Calculated properties

Formula	Space group	Theory	Result
zinc blende gallium(III) arsenide	F-43m	PET-MAD-S 1.6 (machine-learned potential)	cell volume V (8 atoms) 182.6 Å³; volume per atom 22.82 Å³
Ba2AuO2Cl	R-3m	HSE06	cell volume V (hexagonal axes, Z = 3) 469.4 Å³; volume per atom 26.08 Å³
Mg6AuAg	I4/mmm	BLYP	cell volume V 339.1 Å³; number of atoms in the cell 16
SbTeBr	P21/m	MACE-MPA-0+D3(BJ) (machine-learned potential)	cell volume V (Z = 2) 202.8 Å³
ordered MgSn0.5Ge0.5P2	I-4	r2SCAN	cell volume V (16 atoms) 376.3 Å³; volume per atom 23.52 Å³
Y8Rh7	Pm-3m	r2SCAN	cell volume V 318.4 Å³; number of atoms in the cell 15
Y4Sb3Te	Pmmm	r2SCAN+rVV10	cell volume V (8 atoms) 235.1 Å³
CaLaAgGa	F-43m	HSE06	cell volume V (Z = 4) 425.1 Å³